Calculated properties

| Compound | Space group | Theory | Remark | Result |
|---|---|---|---|---|
| InSe(0001) (P-6m2) on top of Si(110) (Fd-3m), coincidence cell 3 | - | r2SCAN+rVV10 with HSE06 band edges | - | valence band discontinuity ΔEv (positive if higher in InSe) 0.350 eV; conduction band discontinuity ΔEc (positive if higher in InSe) 0.336 eV |
| rhombohedral Am4Zr3TiO14 | R-3m | r2SCAN meta-GGA | - | Am-site μ_spin magnitude (incl. SOC) 5.21 Bohr magnetons; net spin magnetic moment including spin–orbit interaction 23.36 μB per formula unit |
| rhombohedral LiFeC2O6 | R-3 | r2SCAN meta-GGA | not the ground state | theoretical bandgap 1.5 eV |
| tetragonal Ni7GaSb2 | I4/mmm | r2SCAN meta-GGA | - | ΔEf -0.1 eV per atom |